Computed values

Q: What does r²SCAN give for NbNiGe [Pnma]?
A: The mean Bader atomic volume of niobium is 14.3 Å^3, the mean Bader atomic volume of nickel is 12.5 Å^3 and the mean Bader atomic volume of germanium is 15.6 Å^3.

Task: estimate the r²SCAN result for MnCuGa [No. 189].
Answer: mean Bader atomic volume of manganese 12.2 Å^3, mean Bader atomic volume of copper 14.0 Å^3 and mean Bader atomic volume of gallium 15.1 Å^3